First-principles data

[HSE] amorphous SiO2, interstitial Co, mean over sites (remark: this method missed its lab check; a learned potential made the glass; HSE06 spreads holes too much in silica): E_t − E_V, vertical transition +2 → +1 = 3.46 eV, vertical charge transition level below the CBM, charge +2 to +1 = 4.03 eV, E_t − E_V, vertical transition +1 → +2 = 1.33 eV, vertical charge transition level below the CBM, charge +1 to +2 = 6.16 eV, E_t − E_V, vertical transition +1 → 0 = 7.12 eV, vertical charge transition level below the CBM, charge +1 to 0 = 0.37 eV
[HSE] amorphous LaAlO3, Ge on La's site, mean over sites (remark: this method missed its lab check; a learned potential made the glass; only 1 of 6 sites gave a value): E_t − E_V, vertical transition +1 → 0 = 5.44 eV, vertical charge transition level below the CBM, charge +1 to 0 = -0.22 eV
[HSE] amorphous WO3, interstitial O, mean over sites (remark: this method missed its lab check; a learned potential made the glass): E_t − E_V, vertical transition 0 → +1 = 0.26 eV, vertical charge transition level below the CBM, charge 0 to +1 = 3.55 eV, E_t − E_V, vertical transition -1 → -2 = 3.57 eV, vertical charge transition level below the CBM, charge -1 to -2 = 0.20 eV
[HSE] amorphous Al₄₀O₆₀, substitutional S on the Al site (S_Al), site average (remark: this method missed its lab check; a learned potential made the glass): E_t − E_V, vertical transition +2 → +1 = 2.99 eV, vertical charge transition level below the CBM, charge +2 to +1 = 2.47 eV, E_t − E_V, vertical transition 0 → +1 = 0.35 eV, vertical charge transition level below the CBM, charge 0 to +1 = 5.11 eV
[HSE] amorphous Ge₃₃.₃₃O₆₆.₆₇, substitutional Ti on the Ge site (Ti_Ge), site average (remark: this method missed its lab check; a learned potential made the glass; only 3 of 6 sites gave a value): E_t − E_V, vertical transition -2 → -1 = 2.44 eV, vertical charge transition level below the CBM, charge -2 to -1 = 2.81 eV
[HSE] amorphous Hf₁₈.₁₈N₁₈.₁₈O₄₅.₄₅Si₁₈.₁₈, substitutional Zr on the Hf site (Zr_Hf), site average (remark: this method missed its lab check in oxides; a learned potential made the glass; only 2 of 6 sites gave a value): E_t − E_V, vertical transition +1 → 0 = 1.88 eV, vertical charge transition level below the CBM, charge +1 to 0 = 2.34 eV
[HSE] amorphous Al₂₅O₆₂.₅Si₁₂.₅, substitutional Cl on the O site (Cl_O), site average (remark: this method missed its lab check; a learned potential made the glass; HSE06 spreads holes too much in silica; only 1 of 6 sites gave a value): E_t − E_V, vertical transition 0 → +1 = 2.08 eV, vertical charge transition level below the CBM, charge 0 to +1 = 3.69 eV, E_t − E_V, vertical transition -1 → 0 = 0.42 eV, vertical charge transition level below the CBM, charge -1 to 0 = 5.34 eV
[HSE] amorphous N₄₀O₂₀Si₄₀, interstitial C (Cᵢ), site average (remark: this method missed its lab check in oxides; a learned potential made the glass; only 2 of 6 sites gave a value): E_t − E_V, vertical transition 0 → +1 = -0.12 eV, vertical charge transition level below the CBM, charge 0 to +1 = 4.86 eV